Computed values

## Sr2GeO4 (Fddd), F on O's site
r²SCAN with HSE06 band edges results
emission FWHM at 300 K for hole capture in charge state -1: 0.72 eV

## SrAg5Zn7 (Imm2)
DFT-r2SCAN results
ε_1 at 633 nm: -19
dielectric loss factor ε″ at 633 nm wavelength: 9.3

## tetragonal Y2TaNi9 (P4/mmm, tetragonal)
DFT-r2SCAN results
ε_1 at 633 nm: 4.0
dielectric loss factor ε″ at 633 nm wavelength: 42

## Nb2NiSe4S2 (C2/m)
r²SCAN+rVV10 results
N(E_F): 0.21 per eV per atom

## monoclinic C20H22O4 (C2, monoclinic)
r²SCAN+rVV10 results
stiffness matrix element C46: 0.3 GPa

## orthorhombic W2O3(PO4)2 (Pnma, orthorhombic)
DFT-r2SCAN results
stiffness matrix element C11: 71.5 GPa
stiffness matrix element C12: 11.9 GPa
stiffness matrix element C13: 4.0 GPa
stiffness matrix element C22: 284 GPa
stiffness matrix element C23: 24.5 GPa
stiffness matrix element C33: 81.7 GPa

## cubic Cs2ZnFe(CN)6 (Fm-3m, cubic)
DFT-r2SCAN results
ΔH_f: -0.22 eV per atom

## LiInO2 (I41/amd)
DFT-r2SCAN results
Li RMS displacement per axis at 298 K: 0.173 angstrom
In RMS displacement per axis at 298 K: 0.068 angstrom
O RMS displacement per axis at 298 K: 0.089 angstrom

## monoclinic NbOI3 (C2, monoclinic)
r²SCAN+rVV10 results
stiffness matrix element C44: 10.7 GPa
stiffness matrix element C55: 5.9 GPa
stiffness matrix element C66: 8.9 GPa
stiffness matrix element C15: 1.8 GPa
stiffness matrix element C25: 0.3 GPa
stiffness matrix element C35: -0.9 GPa

## hexagonal Y3AgIn5 (P-62m, hexagonal)
DFT-r2SCAN results
interband ε_2 averaged over 800–2500 nm: 31

## tetragonal MgAg7In2Sn2 (I4/mmm, tetragonal)
DFT-r2SCAN results
density of states at the Fermi level with spin-orbit coupling: 0.34 per eV per atom

## orthorhombic TlAgS (Pnma, orthorhombic)
DFT-r2SCAN results
Bader partial charge averaged over Tl sites: 0.55 e
Bader partial charge averaged over Ag sites: 0.31 e
Bader partial charge averaged over S sites: -0.87 e